First-principles data

crystal; space group; functional; result
nickel silicide (NiSi2); P-3m1; MACE-MPA-0 (machine-learned potential); cell volume (Z = 1) 38.38 Å³
cesium vanadium bromide (CsVBr3); P63/mmc; DFT (PBEsol); "cell volume 308.2 Å³; number of atoms in the cell 10"